Computed values

formula	case	functional	remark	result
rock-salt CsF	neutral V$_{F}$ defect, neutral, unpaired electrons: 1	RPA+ on HSE06's orbitals	not checked against measurements	formation energy referenced to half an isolated F$_{2}$ molecule 6.34 eV
melt-quenched amorphous Al–Hf–O (25 at.% Al, 12.5 at.% Hf and 62.5 at.% O)	S$_{O}$ defect, site-averaged, E$_{F}$ at the VBM, relative to orthorhombic S$_{8}$ and O$_{2}$ molecules	r²SCAN	the same calculation in HSE06 failed its lab check; a learned potential made the glass	formation energy for q = +2 1.70 eV; formation energy for q = +1 3.21 eV; formation energy for q = 0 4.01 eV; formation energy for q = -1 8.46 eV
amorphous ZrO2	Se on Zr's site, mean over sites, Fermi level at the valence band's top, against trigonal Se and ω-Zr	r²SCAN	the same calculation in HSE06 failed its lab check; a learned potential made the glass	formation energy for q = +2 8.07 eV; formation energy for q = +1 9.19 eV; formation energy for q = 0 9.48 eV; formation energy for q = -1 12.39 eV
melt-quenched amorphous silicon-nitrogen (42.9 at.% Si and 57.1 at.% N)	Mn$_{Si}$ defect, average over sites, Fermi level at the valence band maximum, chemical potentials set to δ-phase manganese and elemental silicon	r²SCAN	the same calculation in HSE06 failed its lab check in oxides; a learned potential made the glass	formation energy for q = +1 3.21 eV; formation energy for q = 0 3.20 eV; formation energy for q = -1 4.09 eV; formation energy for q = -2 6.18 eV